First-principles data

A Zr-site vacancy (VZr) in scheelite zirconium germanate was studied in HSE06 (remark: further charges may be stable), where its (0/4−) charge transition level above the VBM equals 1.94 eV and its (0/4−) charge transition level below the CBM equals 3.84 eV.

O vacancy in CaSi(BO3)2 in R-3 was studied in r2SCAN with HSE06 band edges, where its (2+/0) charge transition level above the VBM equals 4.18 eV, its (2+/0) charge transition level below the CBM equals 3.67 eV, its (0/−) charge transition level above the VBM equals 6.47 eV, its (0/−) charge transition level below the CBM equals 1.38 eV, its (−/2−) charge transition level above the VBM equals 7.35 eV and its (−/2−) charge transition level below the CBM equals 0.50 eV.

An O-site vacancy (VO) in TiSn2O4 in P4_2/mbc (8g (0.34, 0.84, 0.25)) was studied in DD-RSH-CAM (remark: further charges may be stable), where its (2+/+) charge transition level above the VBM equals 0.97 eV, its (2+/+) charge transition level below the CBM equals 1.36 eV, its (+/0) charge transition level above the VBM equals 1.53 eV and its (+/0) charge transition level below the CBM equals 0.80 eV.

Be on Ga's site next to Ca on Ga's site in beta-Ga2O3 in C2/m was studied in r2SCAN, where its (0/−) charge transition level above the VBM equals 0.46 eV and its (−/2−) charge transition level above the VBM equals 1.06 eV.